compound & symmetry & theory & total spin moment [μB/formula unit] \\
\hline
orthorhombic BaYCuTe$_{3}$ & No. 63 & r2SCAN+rVV10 & 0.00 \\